cubic Tl4PaU3O12 [#229] | r2SCAN+U | nearest neighbours (U–O) 2.16 Å | nearest neighbours (Pa–O) 2.18 Å | nearest neighbours (Tl–O) 3.07 Å
monoclinic Pd2CuAu4 [#12] | DFT-r2SCAN | nearest neighbours (Pd–Au) 2.76 Å | nearest neighbours (Cu–Au) 2.77 Å
orthorhombic ScZrAg6 [#25] | DFT-r2SCAN | nearest neighbours (Ag–Ag) 2.87 Å | nearest neighbours (Sc–Ag) 2.89 Å | nearest neighbours (Zr–Ag) 2.90 Å
monoclinic Li2ScNpSe4 [#10] | DFT-r2SCAN | nearest neighbours (Sc–Se) 2.74 Å | nearest neighbours (Li–Se) 2.76 Å | nearest neighbours (Np–Se) 2.90 Å